Compound & Space group & Method & Elastic Debye temperature θ$_D$ [K] \\
\hline
Tl$_2$Ti$_2$O$_7$ & #12 & SevenNet-0 (machine-learned potential) & 271.1 \\
In$_2$Sc$_3$P$_5$ & #12 & PET-OMAD-S (machine-learned potential) & 380.4 \\